Computed values

optB88-vdW gives face-centered tetragonal indium metal a volume of the conventional unit cell of 55.14 Å³ and a number of atoms in the cell of 2.

PET-MAD-S 1.6 (machine-learned potential) gives high-pressure clinoenstatite (MgSiO3) (C2/c) a conventional cell volume of 402.5 Å³ and a number of atoms in the cell of 40.

RPBE+D3 gives tetragonal Al2SbAs (P-4m2) a cell volume of 105.3 Å³ and a number of formula units Z of 1.

MACE-MPA-0 (machine-learned potential) gives orthorhombic B2Al3AsSb4 (Imm2) a unit cell volume (Z = 2) of 474.4 Å³.

DFT (r2SCAN) gives hexagonal MoV3C4 (P6_3/mmc) a unit cell volume of 149.8 Å³ and a number of atoms in the cell of 16.

DFT (r2SCAN) predicts that tetragonal Cu4Ni2Sc (I4/mmm) has a cell volume V of 175.7 Å³ and a number of atoms in the cell of 14.

DFT (r2SCAN) gives cubic TlK3Br4 (Pm-3m) a unit cell volume of 291.3 Å³ and a number of formula units Z of 1.

MACE-MPA-0 (machine-learned potential) gives BaSr2Pb2Nb4O15 (P3m1) a volume of the conventional unit cell of 345.2 Å³ and a number of formula units Z of 1.

DFT (PBEsol) predicts that Cu3SbTe4 (Pmn21) has a cell volume (16 atoms) of 433.3 Å³.

r2SCAN+rVV10 predicts that tetragonal Al4AsS3 (I4/mmm) has a volume of the unit cell (16 atoms) of 274.9 Å³.

GFN1-xTB (tight binding) predicts that tetragonal Al3InAs4 (I4/mmm) has a cell volume V of 269.3 Å³, a number of formula units Z of 2 and a volume per atom of 16.83 Å³.

DFT (r2SCAN) predicts that tetragonal Pt4Co (I4/m) has a volume of the unit cell of 146.7 Å³ and a number of formula units Z of 2.

rVV10 predicts that 3R-Lu2CCl2 (remark: doubtful: it relaxed to a cell whose proportions differ from the given one's by over 8%) has a unit cell volume (hexagonal axes) of 306.8 Å³ and a number of formula units Z of 3.

DFT (PBE) predicts that monoclinic ordered Ba0.5Sr0.5Cd2Sb2 (P2/m) has a volume of the unit cell of 323.9 Å³ and a number of atoms in the cell of 10.

hybrid DFT (HSE06) gives chalcopyrite CdGeP2 (I-42d) a volume of the conventional unit cell of 359.7 Å³ and a number of atoms in the cell of 16.

SevenNet-0 (machine-learned potential) predicts that hexagonal Sn6Ti6Sc (P6/mmm) has a unit-cell volume (Z = 1) of 271.6 Å³.

MACE-MPA-0 (machine-learned potential) gives triclinic ordered Hf0.75Zr0.25O2 (P1) a cell volume of 136.8 Å³, a number of atoms in the cell of 12 and a volume per atom of 11.40 Å³.

r2SCAN+rVV10 gives monoclinic SnVS2Se2 (C2/m) a volume of the conventional unit cell (Z = 2) of 265.2 Å³.

DFT (PBE) gives Cd3Ga (R-3m) a unit cell volume (hexagonal axes) of 262.2 Å³, a number of atoms in the cell of 12 and a volume per atom of 21.85 Å³.

MACE-MPA-0 (machine-learned potential) predicts that InGaSe3 (R32) has a unit cell volume (hexagonal axes) of 729.6 Å³, a number of atoms in the cell of 30 and a volume per atom of 24.32 Å³.

r2SCAN+rVV10 gives monoclinic PdNi2S6 (P2_1/c) a unit cell volume (Z = 2) of 314.6 Å³ and a volume per atom of 17.48 Å³.

DFT (r2SCAN) predicts that orthorhombic PtNiCo (Ama2) has a unit cell volume (12 atoms) of 148.4 Å³ and a volume per atom of 12.37 Å³.

DFT (PBEsol) gives tetragonal Rh2NiTi3 (P4/mmm) a unit cell volume of 83.99 Å³, a number of atoms in the cell of 6 and a volume per atom of 14.00 Å³.

DFT (LDA) predicts that cubic SiC2P4 (Pn-3m) has a cell volume of 692.1 Å³ and a number of formula units Z of 2.

r2SCAN+D3(BJ) gives tetragonal Bi3Ca7O2 (I4/mmm) a unit cell volume of 590.4 Å³ and a number of atoms in the cell of 24.

optPBE-vdW gives tetragonal Li4LuLa3O4 (I4mm) a unit-cell volume (Z = 2) of 568.0 Å³.

DFT (r2SCAN) gives monoclinic W4Ta2Ti (C2/m) a volume of the unit cell (14 atoms) of 231.6 Å³.

r2SCAN+rVV10 gives triclinic C16H19NO (P-1) a unit cell volume (Z = 2) of 632.0 Å³.

DFT (r2SCAN) gives tetragonal InNaSe2 (I-42d) a unit cell volume (Z = 4) of 485.8 Å³ and a volume per atom of 30.36 Å³.

hybrid DFT (HSE06) predicts that cubic Mn2F3 (F-43m) has a unit cell volume (Z = 8) of 821.2 Å³ and a volume per atom of 20.53 Å³.

DFT (PBEsol) gives MgTe (Fm-3m) a unit cell volume of 206.0 Å³, a number of atoms in the cell of 8 and a volume per atom of 25.74 Å³.

PET-OMat-S (machine-learned potential) gives hexagonal Pb2Mn3V3 (P-6m2) a unit-cell volume (Z = 1) of 120.9 Å³.